First-principles data

crystal  space group  theory  result
Cs$_{2}$U$_{3}$TaO$_{12}$  #12  r²SCAN+U  unit-cell volume (36 atoms) 666.7 Å³
Ga$_{2}$AlN$_{3}$  #156  PBE+D3(BJ)  unit-cell volume 67.52 Å³; number of formula units Z 1